DFT results

With r²SCAN, we obtain for Y2NiZnSi2 (Pmm2) (at 10 GPa) (remark: doubtful: the cell's symmetry or starting geometry may have kept it from a lower structure) a lowest zone-centre optic mode frequency (negative when imaginary) of 125.3 cm-1.
With SevenNet-l3i5 (machine-learned potential), we obtain for Co3Ni5Sn4 (P3m1, #156) a lowest zone-centre optic mode frequency (negative when imaginary) of 22.68 cm-1.
With GGA-PBEsol, we obtain for Hf4CoPd (P4/mmm, #123) a lowest zone-centre optic mode frequency (negative when imaginary) of 50.14 cm-1.
With PET-OMat-S (machine-learned potential), we obtain for Co3PtMn4 (Im-3m, #229) a lowest zone-centre optic mode frequency (negative when imaginary) of 117.0 cm-1.
Calculations on Cl (P2_1/c, #14) with r2SCAN+D3(BJ) yield a lowest zone-centre optic mode frequency (negative when imaginary) of 64.13 cm-1.
Calculations on CaRhCoP2 (I-4m2, #119) (applied [110]–[001] shear of +4.5%) with r²SCAN yield a lowest zone-centre optic mode frequency (negative when imaginary) of 145.4 cm-1.
Calculations on Au2Al (C2/m, #12) with PET-OMAD-S (machine-learned potential) yield a lowest zone-centre optic mode frequency (negative when imaginary) of 58.95 cm-1.
Calculations on Ti6Ga2N (I4/mmm, #139) with GGA-PBEsol yield a lowest zone-centre optic mode frequency (negative when imaginary) of 125.3 cm-1.